r²SCAN predicts that CsZnPO4 (space group Pnma) has a quadrupole coupling size (Zn) of 5.88 MHz, a highest NQR line (Zn) of 1.75 MHz, a field gradient Vzz (P) of 0.40 ×10²¹ V/m² and a field gradient's asymmetry (P) of 0.29.
r2SCAN+rVV10 gives Cd3AsI2Cl (space group Pm) a quadrupole coupling size (Cl) of 17.4 MHz and a highest NQR line (Cl) of 8.76 MHz.
r2SCAN+rVV10 gives MnZn4Po5 (space group I-4) a quadrupole coupling size (Zn) of 0.759 MHz and a highest NQR line (Zn) of 0.218 MHz.
r2SCAN+rVV10 predicts that Li(N2H4)2(BH4) (space group Pca21) has a quadrupole coupling size (B) of 0.118 MHz and a highest NQR line (B) of 0.060 MHz.
r²SCAN predicts that Sc6NiBi2 (space group P-62m) has a quadrupole coupling size (Bi) of 30.5 MHz and a highest NQR line (Bi) of 5.08 MHz.
r²SCAN predicts that Ba2HoTaO6 (space group I4/m) has a quadrupole coupling size (Ta) of 14.8 MHz and a highest NQR line (Ta) of 3.18 MHz.
r²SCAN predicts that Ti4AuZnN2 (space group P-6m2) has a quadrupole coupling size (N) of 0.086 MHz and a highest NQR line (N) of 0.065 MHz.
r2SCAN+U predicts that CsMoP2O7 (space group P21/c) has a quadrupole coupling size (Mo) of 0.568 MHz and a highest NQR line (Mo) of 0.166 MHz.
r²SCAN predicts that Hf4ZnAl (space group C2/m) has a quadrupole coupling size (Al) of 2.16 MHz and a highest NQR line (Al) of 0.610 MHz.
r2SCAN+rVV10 predicts that CsScIn2Br6 (space group P21/c) has a quadrupole coupling size (Sc) of 4.04 MHz, a highest NQR line (Sc) of 0.827 MHz, a field gradient Vzz (In) of 2.75 ×10²¹ V/m², a field gradient's asymmetry (In) of 0.13, a quadrupole coupling size (In) of 51.3 MHz and a highest NQR line (In) of 8.53 MHz.
r²SCAN predicts that SrCaZn (space group I4mm) has a quadrupole coupling size (Ca) of 1.06 MHz, a highest NQR line (Ca) of 0.228 MHz, a field gradient Vzz (Zn) of -0.05 ×10²¹ V/m², a field gradient's asymmetry (Zn) of 0.00, a quadrupole coupling size (Zn) of 0.139 MHz and a highest NQR line (Zn) of 0.042 MHz.
r²SCAN predicts that La6RuRhIn2 (space group R-3) has a quadrupole coupling size (Ru) of 10.2 MHz, a highest NQR line (Ru) of 3.07 MHz, a field gradient Vzz (Rh) of 0.91 ×10²¹ V/m², a field gradient's asymmetry (Rh) of 0.00, a field gradient Vzz (In) of -2.44 ×10²¹ V/m² and a field gradient's asymmetry (In) of 0.00.
r²SCAN gives Sc2ZrZn (space group Imm2) a quadrupole coupling size (Zn) of 1.84 MHz and a highest NQR line (Zn) of 0.530 MHz.
r2SCAN+rVV10 predicts that RbNaCeBr6 (space group P-31c) has a quadrupole coupling size (Na) of 0.075 MHz, a highest NQR line (Na) of 0.038 MHz, a field gradient Vzz (Ce) of -1.71 ×10²¹ V/m², a field gradient's asymmetry (Ce) of 0.00, a field gradient Vzz (Br) of 8.56 ×10²¹ V/m² and a field gradient's asymmetry (Br) of 0.27.
r²SCAN predicts that BaCa2Zn3 (space group P4/mmm) has a quadrupole coupling size (Ca) of 1.37 MHz and a highest NQR line (Ca) of 0.294 MHz.
r²SCAN gives SrZrSi3O9 (space group P-6c2) a quadrupole coupling size (Zr) of 3.49 MHz, a highest NQR line (Zr) of 1.05 MHz, a field gradient Vzz (Si) of 2.36 ×10²¹ V/m² and a field gradient's asymmetry (Si) of 0.57.
r²SCAN predicts that LaPdZnAl2 (space group Imm2) has a quadrupole coupling size (Pd) of 27.3 MHz, a highest NQR line (Pd) of 8.00 MHz, a field gradient Vzz (Zn) of 1.74 ×10²¹ V/m², a field gradient's asymmetry (Zn) of 0.71, a quadrupole coupling size (Zn) of 5.14 MHz and a highest NQR line (Zn) of 1.43 MHz.
r²SCAN predicts that Mn2Au6In (space group C2/m) has a quadrupole coupling size (In) of 87.9 MHz and a highest NQR line (In) of 14.3 MHz.
r2SCAN+U gives BaMnGaF7 (space group C2/c) a quadrupole coupling size (Ga) of 9.77 MHz and a highest NQR line (Ga) of 5.08 MHz.
r2SCAN+rVV10 gives C15H10F5NO (space group Cc) a quadrupole coupling size (N) of 3.50 MHz and a highest NQR line (N) of 2.89 MHz.
r²SCAN gives HfZrNbAu (space group P4mm) a quadrupole coupling size (Zr) of 15.3 MHz, a highest NQR line (Zr) of 4.59 MHz, a field gradient Vzz (Nb) of 10.5 ×10²¹ V/m², a field gradient's asymmetry (Nb) of 0.00, a quadrupole coupling size (Nb) of 80.9 MHz and a highest NQR line (Nb) of 13.5 MHz.
r2SCAN+rVV10 predicts that SrAuVTe3 (space group P21/m) has a quadrupole coupling size (V) of 2.01 MHz and a highest NQR line (V) of 0.427 MHz.
r2SCAN+rVV10 predicts that BaCaAg2Bi2 (space group P-3m1) has a quadrupole coupling size (Ca) of 0.461 MHz, a highest NQR line (Ca) of 0.099 MHz, a field gradient Vzz (Ag) of 10.0 ×10²¹ V/m², a field gradient's asymmetry (Ag) of 0.00, a field gradient Vzz (Bi) of -23.5 ×10²¹ V/m² and a field gradient's asymmetry (Bi) of 0.00.
r²SCAN predicts that ZnAlCrS4 (space group Imma) has a quadrupole coupling size (Al) of 0.605 MHz, a highest NQR line (Al) of 0.181 MHz, a field gradient Vzz (Cr) of -0.47 ×10²¹ V/m², a field gradient's asymmetry (Cr) of 0.77, a quadrupole coupling size (Cr) of 1.71 MHz and a highest NQR line (Cr) of 0.939 MHz.
r²SCAN gives VW4Mo4 (space group Fmmm) a quadrupole coupling size (Mo) of 0.465 MHz and a highest NQR line (Mo) of 0.134 MHz.
r²SCAN predicts that NaCuTe (space group P4/nmm) has a quadrupole coupling size (Cu) of 2.15 MHz, a highest NQR line (Cu) of 1.07 MHz, a field gradient Vzz (Te) of 2.92 ×10²¹ V/m² and a field gradient's asymmetry (Te) of 0.00.
r²SCAN predicts that Sr4Pd4Si (space group P42/n) has a quadrupole coupling size (Pd) of 135 MHz, a highest NQR line (Pd) of 38.0 MHz, a field gradient Vzz (Si) of 2.15 ×10²¹ V/m² and a field gradient's asymmetry (Si) of 0.00.
r2SCAN+rVV10 gives RbAgSbCl6 (space group P312) a quadrupole coupling size (Cl) of 32.9 MHz and a highest NQR line (Cl) of 16.7 MHz.
r²SCAN gives Hf2Zr3Ni2 (space group C2/m) a quadrupole coupling size (Ni) of 22.6 MHz and a highest NQR line (Ni) of 11.7 MHz.
r²SCAN predicts that La5Cu4P4O4Cl2 (space group I4/mmm) has a quadrupole coupling size (O) of 0.403 MHz, a highest NQR line (O) of 0.117 MHz, a field gradient Vzz (Cl) of -0.84 ×10²¹ V/m², a field gradient's asymmetry (Cl) of 0.00, a quadrupole coupling size (Cl) of 1.66 MHz and a highest NQR line (Cl) of 0.828 MHz.
r²SCAN predicts that La2Ir2Ga (space group Immm) has a quadrupole coupling size (Ga) of 44.3 MHz and a highest NQR line (Ga) of 22.6 MHz.
r2SCAN+U gives BaCu2RhF8 (space group C2/m) a quadrupole coupling size (Cu) of 35.3 MHz, a highest NQR line (Cu) of 17.6 MHz, a field gradient Vzz (Rh) of 4.27 ×10²¹ V/m² and a field gradient's asymmetry (Rh) of 0.30.